First-principles data

| formula | space group | case | theory | remark | result |
|---|---|---|---|---|---|
| CsAg3S2 | C2/m | electrons | HSE06 with spin–orbit coupling | - | Seebeck coefficient α for a doping density of 1e+18/cm³ at 600 K -425 μV/K; Seebeck coefficient α for a doping density of 1e+19/cm³ at 600 K -234 μV/K; Seebeck coefficient α for a doping density of 1e+20/cm³ at 600 K -86 μV/K |
| Ca₃AsP | P2₁/c | mobile holes (h⁺) | r²SCAN with spin–orbit coupling | The undoped crystal's own electrons and holes change the coefficient by 10 μV/K or more up to 10¹⁸ per cm³ at 900 K, and the second set's often at heavier doping and lower temperature too. Those values hang on the gap, and on giving electrons and holes the same relaxation time. r2SCAN usually makes a gap too narrow. HSE06 gives these bands a gap of 1.48 eV | Seebeck coefficient α for a doping density of 1e+18/cm³ at 600 K 663 μV/K; Seebeck coefficient α for a doping density of 1e+19/cm³ at 600 K 466 μV/K; Seebeck coefficient α for a doping density of 1e+20/cm³ at 600 K 274 μV/K; Seebeck coefficient α for a doping density of 1e+21/cm³ at 600 K 126 μV/K |
| MgAl₂Te₃Se | P1 | mobile holes (h⁺) | HSE06 with spin–orbit coupling | - | Seebeck coefficient α for a doping density of 1e+18/cm³ at 600 K 659 μV/K; Seebeck coefficient α for a doping density of 1e+19/cm³ at 600 K 462 μV/K; Seebeck coefficient α for a doping density of 1e+20/cm³ at 600 K 276 μV/K; Seebeck coefficient α for a doping density of 1e+21/cm³ at 600 K 125 μV/K |
| M′-SmTaO₄ | - | n-type carriers | hybrid DFT (HSE06) | - | Seebeck coefficient α for a doping density of 1e+18/cm³ at 600 K -698 μV/K; Seebeck coefficient α for a doping density of 1e+19/cm³ at 600 K -500 μV/K; Seebeck coefficient α for a doping density of 1e+20/cm³ at 600 K -304 μV/K; Seebeck coefficient α for a doping density of 1e+21/cm³ at 600 K -128 μV/K |
| LaMg₃Sb₃ | R3̄ | n-type carriers | r²SCAN with spin–orbit coupling | The undoped crystal's own electrons and holes change the coefficient by 10 μV/K or more up to 10¹⁸ per cm³ at 900 K, and the second set's often at heavier doping and lower temperature too. Those values hang on the gap, and on giving electrons and holes the same relaxation time. r2SCAN usually makes a gap too narrow. HSE06 gives these bands a gap of 0.97 eV | Seebeck coefficient α for a doping density of 1e+18/cm³ at 600 K -685 μV/K; Seebeck coefficient α for a doping density of 1e+19/cm³ at 600 K -487 μV/K; Seebeck coefficient α for a doping density of 1e+20/cm³ at 600 K -289 μV/K; Seebeck coefficient α for a doping density of 1e+21/cm³ at 600 K -98 μV/K |
| Sc2P3N7 | P-421m | electrons | HSE06 with spin–orbit coupling | - | Seebeck coefficient α for a doping density of 1e+18/cm³ at 600 K -584 μV/K; Seebeck coefficient α for a doping density of 1e+19/cm³ at 600 K -386 μV/K; Seebeck coefficient α for a doping density of 1e+20/cm³ at 600 K -198 μV/K; Seebeck coefficient α for a doping density of 1e+21/cm³ at 600 K -58 μV/K |
| KNaMoO₂F₄ | P4/nmm | mobile holes (h⁺) | r²SCAN with spin–orbit coupling | The holes are so heavy that they may hop rather than move in bands, which the calculation assumes | Seebeck coefficient α for a doping density of 1e+18/cm³ at 600 K 802 μV/K; Seebeck coefficient α for a doping density of 1e+19/cm³ at 600 K 604 μV/K; Seebeck coefficient α for a doping density of 1e+20/cm³ at 600 K 405 μV/K; Seebeck coefficient α for a doping density of 1e+21/cm³ at 600 K 203 μV/K |
| ordered CdSn₀.₅Ge₀.₅As₂ | I4̄ | mobile holes (h⁺) | r²SCAN with spin–orbit coupling | The undoped crystal's own electrons and holes change the coefficient by 10 μV/K or more up to 10¹⁸ per cm³ at 300 K, up to 10¹⁹ at 600 K and up to 10²⁰ at 900 K, and the second set's often at heavier doping and lower temperature too. Those values, of which some even have their sign reversed, hang on the gap, and on giving electrons and holes the same relaxation time. r2SCAN usually makes a gap too narrow. HSE06 gives these bands a gap of 0.39 eV | Seebeck coefficient α for a doping density of 1e+18/cm³ at 600 K -36 μV/K; Seebeck coefficient α for a doping density of 1e+19/cm³ at 600 K 218 μV/K; Seebeck coefficient α for a doping density of 1e+20/cm³ at 600 K 181 μV/K; Seebeck coefficient α for a doping density of 1e+21/cm³ at 600 K 77 μV/K |
| La2YInO6 | P21/c | electrons | r²SCAN with spin–orbit coupling | - | Seebeck coefficient α for a doping density of 1e+18/cm³ at 600 K -532 μV/K; Seebeck coefficient α for a doping density of 1e+19/cm³ at 600 K -337 μV/K; Seebeck coefficient α for a doping density of 1e+20/cm³ at 600 K -162 μV/K; Seebeck coefficient α for a doping density of 1e+21/cm³ at 600 K -65 μV/K |
| Li₃Zn₂Sn₄ | P6₃/mmc | n-type carriers | HSE06 with spin–orbit coupling | - | Seebeck coefficient α for a doping density of 1e+18/cm³ at 600 K 13 μV/K; Seebeck coefficient α for a doping density of 1e+19/cm³ at 600 K 13 μV/K; Seebeck coefficient α for a doping density of 1e+20/cm³ at 600 K 13 μV/K; Seebeck coefficient α for a doping density of 1e+21/cm³ at 600 K 12 μV/K |
| Sb₄Se₃ | R3̄m | mobile holes (h⁺) | HSE06 with spin–orbit coupling | - | Seebeck coefficient α for a doping density of 1e+18/cm³ at 600 K 33 μV/K; Seebeck coefficient α for a doping density of 1e+19/cm³ at 600 K 68 μV/K; Seebeck coefficient α for a doping density of 1e+20/cm³ at 600 K 119 μV/K; Seebeck coefficient α for a doping density of 1e+21/cm³ at 600 K 20 μV/K |
| P₄ON₆ | Pnnm | mobile holes (h⁺) | r²SCAN with spin–orbit coupling | - | Seebeck coefficient α for a doping density of 1e+18/cm³ at 600 K 825 μV/K; Seebeck coefficient α for a doping density of 1e+19/cm³ at 600 K 627 μV/K; Seebeck coefficient α for a doping density of 1e+20/cm³ at 600 K 428 μV/K; Seebeck coefficient α for a doping density of 1e+21/cm³ at 600 K 232 μV/K |